Calculated properties

1. BaAl2SnO6 [I-42m]: DFT-PBEsol cell volume V (20 atoms) 219.4 Å³
2. Ca2NiMoO6 [R3]: r2SCAN+U cell volume V (hexagonal axes) 371.4 Å³, number of formula units Z 3, volume per atom 12.38 Å³
3. RhRu7 [Fm-3m]: DFT (LDA) cell volume V (32 atoms) 421.6 Å³, volume per atom 13.18 Å³
4. CaPm30PtN30 [R-3]: DFT (r2SCAN) cell volume V (hexagonal axes, Z = 3) 3130 Å³